First-principles data

Crystal; Space group; Functional; Remark; Result
As2GeLi2Mg4; Imm2; r²SCAN; -; magnetic moment 0.00 μB/formula unit
HfTi2; P6/mmm; GGA-PBEsol; -; net moment 0.00 μB/formula unit
CoC4O4·6H2O; P21/c; r2SCAN+U+rVV10; -; total spin moment 3.00 μB per formula unit
Th6Mn23-type Fe23Zr6; -; r²SCAN; the magnetic order is undecided; net moment m per formula unit 50.43 Bohr magnetons